| compound | symmetry | system | method | zero-frequency IPA refractive index n(0) | zero-frequency birefringence at the independent-particle level |
|---|---|---|---|---|---|
| pyrochlore Hf₂Y₂O₇ | Fd3̄m | gap: own, wavelength: 589, thickness: 500 | r²SCAN with independent particles and PBE0's gap, at long wavelengths | 1.939 | 0.000 |